crystal & space group & system & theory & remark & result & experimental value \\
\hline
RbCN & Pmmn & - & TM & - & formation energy -0.32 eV per atom & RbCN (Fm-3m): formation enthalpy = -0.404 eV/atom (298.15 K) \\
cubic GaAs(110)/cubic CdS(110) interface & - & - & r²SCAN+rVV10 & - & valence offset (film less substrate) 1.20 eV & - \\
Rb3CdNi2F9 & P-3m1 & - & r²SCAN+U & - & calculated band gap 5.10 eV & - \\
UZrIr$_{6}$ & P4/mmm & - & time-dependent r²SCAN & - & main peak of electron energy loss by TDDFT 33.5 eV & - \\
HfTi$_{2}$ & P6/mmm & (21-30) surface & r²SCAN & - & work function 3.98 eV & - \\
Tb$_{2}$FeGa$_{8}$ & P4/mmm & (100) surface, top layer 5 Ga, then Tb$_{2}$FeGa$_{3}$ & r²SCAN & - & work function 4.41 eV & - \\
CaMoSiO$_{5}$ & C2/c & - & r²SCAN+U & - & elastic constant (C11) 194 GPa; elastic constant (C12) 79.4 GPa; elastic constant (C13) 62.6 GPa; elastic constant (C22) 296 GPa; elastic constant (C23) 99.0 GPa; elastic constant (C33) 210 GPa & - \\
KTiVF$_{6}$ & C2/c & - & r²SCAN+U & - & Neel temperature 4.7 K; mean field temperature 14 K; Curie Weiss temperature -0.41 K; magnon bandwidth 7.3 meV; fastest magnon speed 0.83 km/s; slowest magnon speed 0.09 km/s & - \\
Ta$_{2}$NiSi$_{2}$ & C2/m & - & r²SCAN & - & field gradient Vzz (Ni) 3.22 ×10²¹ V/m²; field gradient's asymmetry (Ni) 0.11; quadrupole coupling size (Ni) 12.6 MHz; highest NQR line (Ni) 6.32 MHz & - \\
Ni$_{2}$Cr$_{3}$Te$_{6}$ & P-31m & - & r²SCANh & the magnetic order is undecided & largest atomic moment 3.45 μB; magnetisation 0.00 T; lead of parallel spins over the best other order -28 meV per magnetic atom & - \\
Ca$_{5}$Ag$_{2}$Sb & I4/mcm & - & r²SCAN & - & log moment slope with log volume -0.24; hydrostatic bulk modulus 33.9 GPa & - \\
Mg$_{2}$SnTe$_{4}$ & I-4 & compare: mixture & LDA against the same mixture relaxed again & - & energy in LDA above the mixture of its competing phases 90 meV per atom & - \\
Sr$_{4}$O(SeO$_{3}$)Se$_{2}$ & Pm & H interstitial (H$_\text{i}$) & r²SCAN with HSE06 band edges & - & zero phonon line (hole capture at charge 0) 2.18 eV; relaxation energy (hole capture at charge 0) 2.07 eV; mean phonon energy (hole capture at charge 0) 20 meV; lower bound on the Huang Rhys factor (hole capture at charge 0) 101.4; classical barrier to nonradiative capture (hole capture at charge 0) 0.00 eV & - \\
Pd$_{2}$AsTe & P-6m2 & - & r²SCAN & - & mean Bader charge (Pd) -0.09 e; mean Bader charge (As) 0.07 e; mean Bader charge (Te) 0.12 e & - \\
ordered Mg$_{0.75}$Hg$_{0.25}$S & Pmn2$_{1}$ & (110) surface, top layer HgS, then MgS & r²SCAN & - & calculated gap at face 2.67 eV & - \\
Sc3Os2IrGe2B & Amm2 & (100) surface & r²SCAN & - & surface energy 2.18 J/m² & - \\